Pd4TiHf2Sb4 (I-42m) by DFT (r2SCAN) => largest longitudinal e 0.03 C/m², largest longitudinal d 0.2 pC/N, largest shear d 0.8 pC/N, size of hydrostatic d 0.0 pC/N, largest longitudinal g 1.2 mV m/N, largest thickness coupling k2 0.0 %
Ca2ZnO3 (Cmc21) by DFT (r2SCAN) => largest longitudinal e 1.68 C/m², largest longitudinal d 17.9 pC/N, largest shear d 21.1 pC/N, size of hydrostatic d 6.9 pC/N, largest longitudinal g 115 mV m/N, largest thickness coupling k2 14.7 %
half-Heusler BiRhHf by DFT (r2SCAN) => largest longitudinal e 0.44 C/m², largest longitudinal d 3.9 pC/N, largest shear d 6.7 pC/N, size of hydrostatic d 0.0 pC/N, largest longitudinal g 17.5 mV m/N, largest thickness coupling k2 0.4 %
ScNi2AsO6 (R3) by r2SCAN+U and HSE06 => largest longitudinal e 0.93 C/m², largest longitudinal d 3.5 pC/N, largest shear d 6.7 pC/N, size of hydrostatic d 1.7 pC/N, largest longitudinal g 30.5 mV m/N, largest thickness coupling k2 2.1 %
CdLiPO4 (Pna21) by DFT (r2SCAN) => largest longitudinal e 0.58 C/m², largest longitudinal d 6.1 pC/N, largest shear d 12.9 pC/N, size of hydrostatic d 7.0 pC/N, largest longitudinal g 73.7 mV m/N, largest clamped film e31f 0.90 C/m²
BeZnTe2 (Pmn21) by r2SCAN+rVV10 and r2SCAN => largest longitudinal e 0.18 C/m², largest longitudinal d 1.8 pC/N, largest shear d 2.1 pC/N, size of hydrostatic d 0.5 pC/N, largest longitudinal g 21.3 mV m/N, largest thickness coupling k2 0.3 %
RhAsTe (P213) by DFT (r2SCAN) => largest longitudinal e 0.20 C/m², largest longitudinal d 1.4 pC/N, largest shear d 2.4 pC/N, size of hydrostatic d 0.0 pC/N, largest longitudinal g 5.8 mV m/N, largest thickness coupling k2 0.1 %
NbZnLaBaO6 (P1) by DFT (r2SCAN) => largest longitudinal e 1.96 C/m², largest longitudinal d 15.7 pC/N, largest shear d 17.2 pC/N, size of hydrostatic d 8.3 pC/N, largest longitudinal g 41.0 mV m/N, largest thickness coupling k2 5.3 %
NiBiLaBaO6 (P1) by r2SCAN+U and HSE06 => largest longitudinal e 0.90 C/m², largest longitudinal d 5.6 pC/N, largest shear d 7.9 pC/N, size of hydrostatic d 3.9 pC/N, largest longitudinal g 31.1 mV m/N, largest thickness coupling k2 2.3 %
lead zirconate titanate 50/50 (Pb2ZrTiO6) (Cm) by DFT (r2SCAN) => largest longitudinal e 7.37 C/m², size of hydrostatic d 21.4 pC/N, largest longitudinal g 119 mV m/N, largest thickness coupling k2 36.1 %, largest shear thickness coupling k2 81.2 %, largest clamped film e31f 12.6 C/m²
CdHgS2 (I-42d) by r2SCAN+rVV10 and r2SCAN => largest longitudinal e 0.59 C/m², largest longitudinal d 13.3 pC/N, largest shear d 25.0 pC/N, size of hydrostatic d 0.0 pC/N, largest longitudinal g 96.3 mV m/N, largest thickness coupling k2 2.9 %
Gd3FeO6 (Cmc21) by r2SCAN+U and HSE06 => largest longitudinal e 0.24 C/m², largest longitudinal d 2.2 pC/N, largest shear d 5.2 pC/N, size of hydrostatic d 0.2 pC/N, largest longitudinal g 16.0 mV m/N, largest thickness coupling k2 0.2 %